Calculated properties

Task: estimate the MACE-MPA-0 (machine-learned potential) result for SrTi2C2 [I4/mmm] (on the lattice of SrMn2C2).
Answer: frequency of the lowest Γ-point optical mode (negative values denote imaginary frequencies) 59.19 1/cm